Simulation summary

Task: estimate the r²SCAN result for CsTlBeF₄ (P2₁/m, no. 11).
Answer: E_hull 15 meV atom⁻¹, E_coh 4.40 eV/atom, density ρ 5.49 g/cm^3 and ΔH_f (incl. SOC) -2.933 eV/atom

Task: estimate the r²SCAN result for AgSn₄(PO₄)₆ (P1̄, no. 2).
Answer: E_hull 16 meV atom⁻¹, E_coh 5.07 eV/atom, density ρ 4.14 g/cm^3 and ΔH_f (incl. SOC) -2.086 eV/atom

Task: estimate the r2SCAN+rVV10 result for WO(P2O7) (C2/m).
Answer: E_hull 0.0 meV atom⁻¹, E_coh 5.77 eV/atom, density ρ 4.65 g/cm^3 and ΔH_f (incl. SOC) -2.288 eV/atom

Task: estimate the r2SCAN+U+rVV10 result for CsMn₂InCl₆ (C2/c, no. 15).
Answer: E_hull 98 meV atom⁻¹ and density ρ 3.18 g/cm^3